Formula; Symmetry; Functional; Result
ordered CaBr0.5Cl1.5; R-3m; HSE06; theoretical Eg (1L) 6.91 eV
NiP2Se6; C2; r2SCAN+rVV10; "theoretical Eg (1L) 0.54 eV; theoretical monolayer direct band gap 0.75 eV"
B2O9S2; C2; HSE06; theoretical Eg (1L) 9.27 eV
BaFSbSe2; P-1; HSE06; theoretical Eg (1L) 2.19 eV
C7H6CuN5; P21; HSE06; theoretical Eg (1L) 3.01 eV
Ni2MnS6; C2/m; HSE06; theoretical Eg (1L) 0.88 eV
C2H2AgClN2S2; P212121; HSE06; theoretical Eg (1L) 3.38 eV
C7H6CoN4; C2/c; r2SCAN+rVV10; theoretical Eg (1L) 2.24 eV